First-principles data

AgAlSiSe4 (I-4), V on Al's site by r2SCAN+rVV10 with HSE06 band edges -> zero phonon line (hole capture at charge -1) 1.87 eV, relaxation energy (hole capture at charge -1) 0.37 eV, mean phonon energy (hole capture at charge -1) 24 meV, lower bound on the Huang Rhys factor (hole capture at charge -1) 15.5, classical barrier to nonradiative capture (hole capture at charge -1) 1.54 eV, emission peak if radiative (hole capture at charge -1) 1.50 eV
PdAlCrO6 (P42nm) by r2SCAN -> rms displacement along one axis at 298 K (Pd) 0.045 Å, rms displacement along one axis at 298 K (Al) 0.059 Å, rms displacement along one axis at 298 K (Cr) 0.054 Å, rms displacement along one axis at 298 K (O) 0.065 Å
gray As (R-3m), at 2 GPa by HSE12s -> calculated band gap 0.00 eV; vs expt.: As (amorphous) at ambient pressure: band gap 1.18 eV (300 K)
Mg2Ni3Pt (#166) by r2SCAN -> shear modulus 60 GPa, Young's modulus 158 GPa
TlAlSiO4 (#173) by r2SCAN -> density 5.10 g/cm³, cohesive energy 5.81 eV/atom
ZnGeN2 (P21/c) by r2SCAN -> electrons per atom (filled shells, Zn 3d) 10, band centre from the valence band top (filled shells, Zn 3d) -5.17 eV, electrons per atom (filled shells, Ge 4s) 0.9, band centre from the valence band top (filled shells, Ge 4s) -9.78 eV, electrons per atom (filled shells, Ge 4p) 1.2, band centre from the valence band top (filled shells, Ge 4p) -4.31 eV
EuSb2F12 (#5) by r2SCAN+rVV10 -> magnetisation 0.36 T, spin polarisation at Fermi level 80 %
cubic CoSi2 (110)/tetragonal Si3Ge (112) [diamond structure (110)] interface by r2SCAN+rVV10 (remark: this method failed a lab check: work of separation) -> work of separation 3.01 J/m²
Pd2As (#36) by r2SCAN -> reflectance (450 nm) 55 %, reflectance (550 nm) 55 %, reflectance (633 nm) 59 %, reflectance (650 nm) 60 %
KHoW (#15) by r2SCAN -> elastic constant (C44) 63.1 GPa, elastic constant (C55) 60.1 GPa, elastic constant (C66) 35.2 GPa, elastic constant (C15) -4.2 GPa, elastic constant (C25) 10.9 GPa, elastic constant (C35) 22.0 GPa
Y4Pt2Zn (R-3m) by r2SCAN -> states at Fermi level with spin-orbit coupling 0.51 per eV per atom, cohesive energy with spin-orbit coupling 4.90 eV/atom
RbGd2CuS4 (#63) by HSE06 -> calculated band gap 1.96 eV
Sc3ZrAg2 (#123) by r2SCAN -> nearest neighbours (Sc–Ag) 2.95 Å, nearest neighbours (Sc–Zr) 3.20 Å
Pd2AuIn (#51) by r2SCAN -> states at the Fermi level per eV per atom of its element (Pd 4d) 0.17, states at the Fermi level per eV per atom of its element (Au 5d) 0.090, states at the Fermi level per eV per atom of its element (In 5s) 0.064, states at the Fermi level per eV per atom of its element (In 5p) 0.28
Na2AuCoO4 (Amm2) by r2SCAN (remark: not the ground state) -> magnetic moment 0.25 μB per atom
Ba2Mg5In3 (P-4m2) by r2SCAN -> volume 30.6 Å³ per atom
gamma-Fe2SiO4 (Fd-3m) by HSE06 -> calculated least direct gap 3.20 eV, density 4.85 g/cm³, energy above competing phases 27 meV/atom; vs expt.: density 4.85 g/cm³ (spinel)
K2ThP2 (#164) by HSE06 -> calculated band gap 1.74 eV
FeNi6 (#139) by EAM (force field) (remark: without LO-TO splitting) -> highest zone-center phonon 448 cm⁻¹
I4/m XeIF7(110) on Ia-3 Lu2O3(100), fit 2 by r2SCAN+rVV10 -> work of separation 1.32 J/m², shortest distance across 1.81 Å, interface dipole 3.54 eV
NaTl2Cr3F12 (#12) by r2SCAN+U -> mean Bader basin volume (Na) 9.3 Å³, mean Bader basin volume (Tl) 32.7 Å³, mean Bader basin volume (Cr) 7.4 Å³, mean Bader basin volume (F) 14.5 Å³
Sr2CaAl2P4 (#12), for T = 300 K by r2SCAN -> frequency below which heat is carried in 100 nm grains (50%) 86 cm-1, frequency below which heat is carried in 100 nm grains (90%) 228 cm-1
Y2MnC2 (Pnma) by r2SCAN with spin–orbit coupling -> magnetic anisotropy constant 0.062 MJ/m³, magnetic anisotropy energy 0.030 meV per magnetic atom
NbPd (#129) by RPA@r2SCAN -> formation energy -0.33 eV per atom
diamond cubic Si (Fd-3m), As on Si's site next to As on Si's site by HSE06 -> binding energy (positive if they attract) (Fermi level at the valence band's top) -0.72 eV, binding energy (positive if they attract) (Fermi level at mid-gap) -0.71 eV, binding energy (positive if they attract) (Fermi level at the conduction band's bottom) 0.16 eV, binding energy (positive if they attract) (between neutral defects) 0.16 eV
ScTiTaO6 (P-31c) by HSE06+BSE -> binding energy of the lowest direct exciton 0.635 eV, energy of the lowest bright exciton 4.203 eV, refractive index at 589 nm with excitons 2.421
Hf3AgN (#63) by r2SCAN -> states at Fermi level with spin-orbit coupling 0.60 per eV per atom
ZnAlAsS (#160), H(i), at the defect's most favorable μ limit by r2SCAN with HSE06 band edges -> formation energy with Fermi level at valence band top (charge +1) 1.16 eV, formation energy with Fermi level at valence band top (charge -1) 3.31 eV
SiO2 (P21/c) by r2SCAN -> electron mass (at 3° from a) 0.54 m_e, electron mass (along b) 0.56 m_e, electron mass (at 3° from the normal to the ab plane) 0.57 m_e; vs expt.: SiO2 (amorphous): electron mass 0.5 m_e (film, tunnelling effective mass, thermally grown thin oxide, Fowler-Nordheim tunnelling)
Sb4O4(SO4)(OH)2 (#29), v(Sb), 4a site at x = 0.1, y = 0.41, z = 0.16, in equilibrium with the competing phases the host would decompose into by r2SCAN with HSE06 band edges -> formation energy with Fermi level at valence band top (charge +1) 1.94 eV, formation energy with Fermi level at valence band top (charge -2) 6.22 eV, formation energy with Fermi level at valence band top (charge -3) 7.84 eV
TiSiSe3 (#12) by r2SCAN+rVV10 -> formation energy -0.90 eV per atom
Si (110) contacted by α-FeSi2, with Sc segregation by r2SCAN -> interface energy 0.58 J/m²